Computed values

Calculations on orthorhombic Pd3LaP (space group Aea2, #41) with r2SCAN yield a convex hull distance ΔE_hull of 0.0 meV atom⁻¹, an energy of cohesion of 4.91 eV atom⁻¹, a total DOS at the Fermi energy of 0.19 per eV per atom, a band value of the electronic specific heat coefficient of 2.20 mJ/(mol K²) and a D_calc of 8.66 g cm⁻³.
Calculations on AgBiSnS3 (space group P21/m) with r2SCAN+rVV10 yield a vibrational entropy at 50 K of 51.6 J/(mol K), a vibrational entropy at 100 K of 112.2 J/(mol K), a vibrational entropy at 200 K of 198.6 J/(mol K), a vibrational entropy at 298 K of 254.4 J/(mol K), a vibrational entropy at 600 K of 356.4 J/(mol K) and a vibrational entropy at 1000 K of 432.6 J/(mol K).
With r2SCAN+rVV10, we obtain for C2HK5N4 (space group P4/ncc) an isochoric molar heat capacity at 50 K of 70 J/(mol K), an isochoric molar heat capacity at 100 K of 145 J/(mol K), an isochoric molar heat capacity at 200 K of 200 J/(mol K), an isochoric molar heat capacity at 298 K of 227 J/(mol K), an isochoric molar heat capacity at 600 K of 264 J/(mol K) and an isochoric molar heat capacity at 1000 K of 282 J/(mol K).
Calculations on a (111)-oriented surface of cubic Ni6BSn2 (space group Fm-3m, #225) (17.4 Å thick film) with PBEsol+DMFT yield an electronic specific heat coefficient of 19.116 mJ/(mol K²).
With PBEsol+DMFT at 600 K with a fixed double counting, we obtain for trigonal AlMn3V2 (space group P-3m1, #164) (double counting: fixed, bands: pbesol, kelvin: 600) a magnetic-ion share of the DMFT DOS at the gap edge where that share is smaller (0 if gapless or if a wide band sets the gap) of 0.00 % and an electronic heat capacity coefficient by DMFT of 18 mJ/(mol K²).
With r2SCAN, we obtain for rhombohedral Sn2ZnNi4Y (space group R-3m, #166) a convex hull distance ΔE_hull of 91 meV atom⁻¹, an energy of cohesion of 4.15 eV atom⁻¹, a total DOS at the Fermi energy of 0.55 per eV per atom, a band value of the electronic specific heat coefficient of 10.40 mJ/(mol K²), a D_calc of 8.21 g cm⁻³ and a formation enthalpy with spin-orbit coupling of -0.307 eV atom⁻¹.
With PBEsol+DMFT, we obtain for tetragonal Mn2BaC2 (space group I4/mmm, #139) an electronic specific heat coefficient of 30.655 mJ/(mol K²).
With PBEsol+DMFT, we obtain for LaCuO3 (space group R-3c) an electronic specific heat coefficient of 3.675 mJ/(mol K²).
With r2SCAN+rVV10, we obtain for sulphotsumoite (Bi3Te2S) a vibrational entropy at 50 K of 64.2 J/(mol K), a vibrational entropy at 100 K of 138.6 J/(mol K), a vibrational entropy at 200 K of 232.8 J/(mol K), a vibrational entropy at 298 K of 291.0 J/(mol K), a vibrational entropy at 600 K of 394.2 J/(mol K) and a vibrational entropy at 1000 K of 470.4 J/(mol K).
Calculations on AlAsO4 (space group Cmmm) with r2SCAN yield an isochoric molar heat capacity at 50 K of 3.6 J/(mol K), an isochoric molar heat capacity at 100 K of 21.6 J/(mol K), an isochoric molar heat capacity at 200 K of 65.4 J/(mol K), an isochoric molar heat capacity at 298 K of 96.0 J/(mol K), an isochoric molar heat capacity at 600 K of 132.0 J/(mol K) and an isochoric molar heat capacity at 1000 K of 142.8 J/(mol K).
With r2SCAN+rVV10, we obtain for amorphous AsSbSe (atomic ratio As:Sb:Se = 13:31:56) (remark: a learned potential made the glass) a vibrational entropy at 300 K of 5.33 k_B per atom and a ZPE of 22.8 meV atom⁻¹.
With r2SCAN, we obtain for tetragonal Pd9Fe2Hf (space group P4/mmm, #123) a convex hull distance ΔE_hull of 11 meV atom⁻¹, an energy of cohesion of 4.78 eV atom⁻¹, a total DOS at the Fermi energy of 0.39 per eV per atom, a band value of the electronic specific heat coefficient of 10.9 mJ/(mol K²), a D_calc of 11.59 g cm⁻³ and a formation enthalpy with spin-orbit coupling of -0.391 eV atom⁻¹.
With PBEsol+DMFT, we obtain for tetragonal perovskite RuSrO3 (space group I4/mcm, #140) (+2% uniaxial strain parallel to [001]) an electronic specific heat coefficient of 38.280 mJ/(mol K²). Measurements on unstrained RuSrO3 (Pnma) find a Sommerfeld coefficient of 33 mJ/(mol K²).
Calculations on triclinic Re2O4Cl5 (space group P1, #1) with r2SCAN+rVV10 yield an isochoric molar heat capacity at 50 K of 85 J/(mol K), an isochoric molar heat capacity at 100 K of 142 J/(mol K), an isochoric molar heat capacity at 200 K of 200 J/(mol K), an isochoric molar heat capacity at 298 K of 226 J/(mol K), an isochoric molar heat capacity at 600 K of 256 J/(mol K) and an isochoric molar heat capacity at 1000 K of 267 J/(mol K).
Calculations on orthorhombic WVNb (space group Imma, #74) with PBEsol+DMFT yield an electronic specific heat coefficient of 3.918 mJ/(mol K²).
Calculations on cubic AlCr (space group Fd-3m, #227) with PBEsol+DMFT yield an electronic specific heat coefficient of 0.856 mJ/(mol K²).
Calculations on tetragonal ZnCdMg2S4 (space group I-42m, #121) with r2SCAN yield a vibrational entropy at 50 K of 25.6 J/(mol K), a vibrational entropy at 100 K of 73.6 J/(mol K), a vibrational entropy at 200 K of 164.0 J/(mol K), a vibrational entropy at 298 K of 231.2 J/(mol K), a vibrational entropy at 600 K of 362.4 J/(mol K) and a vibrational entropy at 1000 K of 462.4 J/(mol K).
Calculations on cubic TiC (+0.75% uniaxial strain parallel to [001]) with PBEsol+DMFT yield an electronic specific heat coefficient of 0.672 mJ/(mol K²). In experiments on unstrained TiC (B1 (NaCl type), Fm-3m), the Sommerfeld coefficient is 0.51 mJ/(mol K²).
Calculations on Ca2La2Rh3 (space group R-3m) with r2SCAN yield a convex hull distance ΔE_hull of 62 meV atom⁻¹, an energy of cohesion of 4.60 eV atom⁻¹, a total DOS at the Fermi energy of 0.46 per eV per atom, a band value of the electronic specific heat coefficient of 7.56 mJ/(mol K²) and a D_calc of 6.50 g cm⁻³.
Calculations on tetragonal AgIr3Sr2Ge4 (space group P-4m2, #115) with r2SCAN yield a convex hull distance ΔE_hull of 113 meV atom⁻¹, an energy of cohesion of 4.86 eV atom⁻¹, a total DOS at the Fermi energy of 0.57 per eV per atom, a band value of the electronic specific heat coefficient of 13.5 mJ/(mol K²), a D_calc of 9.83 g cm⁻³ and a formation enthalpy with spin-orbit coupling of -0.515 eV atom⁻¹.
Calculations on rhombohedral ZnIrZr6 (space group R-3, #148) with r2SCAN yield a convex hull distance ΔE_hull of 80 meV atom⁻¹, an energy of cohesion of 5.63 eV atom⁻¹, a total DOS at the Fermi energy of 1.06 per eV per atom, a band value of the electronic specific heat coefficient of 20.00 mJ/(mol K²), a D_calc of 8.16 g cm⁻³ and a formation enthalpy with spin-orbit coupling of -0.289 eV atom⁻¹.
Calculations on amorphous AgTeSe (atomic ratio Ag:Te:Se = 15:25:60) with r2SCAN+rVV10 (remark: a learned potential made the glass) yield a vibrational entropy at 300 K of 5.68 k_B per atom and a ZPE of 20.3 meV atom⁻¹.
With r2SCAN, we obtain for orthorhombic RuZr3B7 (space group Cmcm, #63) a convex hull distance ΔE_hull of 72 meV atom⁻¹, an energy of cohesion of 6.93 eV atom⁻¹, a total DOS at the Fermi energy of 0.31 per eV per atom, a band value of the electronic specific heat coefficient of 8.0 mJ/(mol K²) and a D_calc of 6.57 g cm⁻³.
Calculations on orthorhombic WV (space group Cmme, #67) with PET-OMAD-S (machine-learned potential) yield a lowest Γ-point phonon frequency excluding acoustic modes (imaginary reported as negative) of 97.88 cm^-1, a mean coefficient of linear thermal expansion at T = 300 K of 6.481 ppm/°C, a thermodynamic Grüneisen parameter γth at 300 K of 1.672, a Cp (300 K) of 46.92 J/(mol K) and an entropy at 298.15 K of 59.64 J/(mol K).